First-principles data

- 1L GeS on a Ta2Se electrode: r2SCAN+rVV10 unrelaxed work of separation 0.344 J/m², spacing 3.168 Å, work function of the contact 3.809 eV, change of vacuum level on adding the sheet 0.177 eV
- 1L GaS on an Au(111) electrode: r2SCAN+rVV10 unrelaxed work of separation 0.465 J/m², spacing 2.96 Å, work function of the contact 5.18 eV, change of vacuum level on adding the sheet -0.776 eV
- 1L arsenene on a HfSiS electrode: r2SCAN+rVV10 unrelaxed work of separation 0.257 J/m², spacing 3.374 Å, work function of the contact 4.734 eV, change of vacuum level on adding the sheet 0.055 eV
- monolayer MoSi2N4 on ZrSiTe: r2SCAN+rVV10 unrelaxed work of separation 0.283 J/m², spacing 3.545 Å, work function of the contact 4.862 eV, change of vacuum level on adding the sheet -0.135 eV
- 1L arsenene on an IrTe2 electrode: r2SCAN+rVV10 unrelaxed work of separation 0.384 J/m², spacing 3.09 Å, work function of the contact 5.14 eV, change of vacuum level on adding the sheet -0.614 eV
- 1L Bi2Te3 on a NiTe2 electrode: r2SCAN+rVV10 unrelaxed work of separation 0.292 J/m², spacing 3.388 Å, work function of the contact 4.661 eV, change of vacuum level on adding the sheet -0.076 eV
- monolayer ZrS2 on Ru(0001): r2SCAN+rVV10 (remark: the sheet didn't stay whole) unrelaxed work of separation 2.39 J/m², spacing 2.10 Å, work function of the contact 5.15 eV, change of vacuum level on adding the sheet 0.0889 eV
- 1L Bi2Se3 on a Mo(100) electrode: r2SCAN+rVV10 (remark: the sheet didn't stay whole) unrelaxed work of separation 5.021 J/m², spacing 1.662 Å, work function of the contact 3.913 eV, change of vacuum level on adding the sheet 1.151 eV
- 1L TiS3 on a CoSi2(111) electrode: r2SCAN+rVV10 unrelaxed work of separation 0.430 J/m², spacing 2.93 Å, work function of the contact 5.21 eV, change of vacuum level on adding the sheet -0.209 eV
- monolayer WS2 on Pb(100): r2SCAN+rVV10 unrelaxed work of separation 0.346 J/m², spacing 3.319 Å, work function of the contact 3.977 eV, change of vacuum level on adding the sheet 0.338 eV
- 1L Sb2Te3 on a RuO2(110) electrode: r2SCAN+rVV10 (remark: the sheet didn't stay whole) unrelaxed work of separation 0.586 J/m², spacing 2.02 Å, work function of the contact 5.49 eV, change of vacuum level on adding the sheet -0.713 eV
- 1L MoSe2 on a PdTe2 electrode: r2SCAN+rVV10 unrelaxed work of separation 0.294 J/m², spacing 3.46 Å, work function of the contact 4.80 eV, change of vacuum level on adding the sheet -0.0638 eV
- monolayer PtSe2 on Pd(110): r2SCAN+rVV10 unrelaxed work of separation 1.743 J/m², spacing 2.035 Å, work function of the contact 4.846 eV
- 1L SnO on a Mo(110) electrode: r2SCAN+rVV10 unrelaxed work of separation 1.76 J/m², spacing 2.57 Å, work function of the contact 4.68 eV, change of vacuum level on adding the sheet -0.688 eV
- 1L SnSe on a VTe2 electrode: r2SCAN+rVV10 unrelaxed work of separation 0.389 J/m², spacing 3.285 Å, work function of the contact 4.807 eV, change of vacuum level on adding the sheet -0.166 eV
- 1L SnSe on an In(101) electrode: r2SCAN+rVV10 unrelaxed work of separation 0.538 J/m², spacing 3.122 Å, work function of the contact 3.947 eV, change of vacuum level on adding the sheet 0.028 eV
- 1L MoSSe (S side down) on a CoSi2(110) electrode: r2SCAN+rVV10 unrelaxed work of separation 0.887 J/m², spacing 2.448 Å, work function of the contact 5.047 eV, change of vacuum level on adding the sheet -0.853 eV
- monolayer MoSSe (Se side down) on Nb(110): r2SCAN+rVV10 unrelaxed work of separation 1.702 J/m², spacing 2.396 Å, work function of the contact 4.720 eV, change of vacuum level on adding the sheet 0.450 eV
- 1L MoS2 on a Cr(100) electrode: r2SCAN+rVV10 (remark: the sheet didn't stay whole) unrelaxed work of separation 3.222 J/m², spacing 1.586 Å, work function of the contact 4.170 eV, change of vacuum level on adding the sheet 0.835 eV
- 1L WS2 on an Os(0001) electrode: r2SCAN+rVV10 unrelaxed work of separation 1.36 J/m², spacing 2.35 Å, work function of the contact 5.45 eV, change of vacuum level on adding the sheet -0.944 eV
- 1L MoS2 on a Mo(111) electrode: r2SCAN+rVV10 (remark: the sheet didn't stay whole) unrelaxed work of separation 2.29 J/m², spacing 1.79 Å, work function of the contact 4.00 eV, change of vacuum level on adding the sheet 0.890 eV
- 1L GaS on a RuAl(110) electrode: r2SCAN+rVV10 unrelaxed work of separation 1.33 J/m², spacing 2.35 Å, work function of the contact 4.84 eV, change of vacuum level on adding the sheet -0.435 eV
- monolayer arsenene on 1T-TaSe2: r2SCAN+rVV10 unrelaxed work of separation 0.288 J/m², spacing 3.285 Å, work function of the contact 4.840 eV
- 1L MoSi2N4 on a Pb(100) electrode: r2SCAN+rVV10 unrelaxed work of separation 0.291 J/m², spacing 3.556 Å, work function of the contact 3.923 eV, change of vacuum level on adding the sheet -0.252 eV
- monolayer MoSSe (S side down) on NiTe2: r2SCAN+rVV10 unrelaxed work of separation 0.305 J/m², spacing 3.409 Å, work function of the contact 4.656 eV, change of vacuum level on adding the sheet -0.559 eV
- 1L MoSSe (Se side down) on a TiSe2 electrode: r2SCAN+rVV10 unrelaxed work of separation 0.285 J/m², spacing 3.461 Å, work function of the contact 5.519 eV, change of vacuum level on adding the sheet 0.545 eV
- 1L GeSe on a Bi(0001) electrode: r2SCAN+rVV10 unrelaxed work of separation 0.385 J/m², spacing 3.171 Å, work function of the contact 4.112 eV, change of vacuum level on adding the sheet 0.240 eV
- monolayer PdS2 on 1T-TaSe2: r2SCAN+rVV10 unrelaxed work of separation 0.281 J/m², spacing 3.17 Å, work function of the contact 4.83 eV
- 1L ZrS2 on a TiS2 electrode: r2SCAN+rVV10 unrelaxed work of separation 0.245 J/m², spacing 3.255 Å, work function of the contact 5.992 eV, change of vacuum level on adding the sheet -0.059 eV
- monolayer WSe2 on NbC(100): r2SCAN+rVV10 unrelaxed work of separation 0.536 J/m², spacing 3.18 Å, work function of the contact 3.71 eV, change of vacuum level on adding the sheet 0.143 eV
- monolayer MoS2 on Re(10-10): r2SCAN+rVV10 unrelaxed work of separation 1.702 J/m², spacing 2.266 Å, work function of the contact 4.803 eV, change of vacuum level on adding the sheet 0.045 eV
- 1L Bi2Se3 on a Cu(100) electrode: r2SCAN+rVV10 (remark: the sheet didn't stay whole) unrelaxed work of separation 1.781 J/m², spacing 2.055 Å, work function of the contact 4.642 eV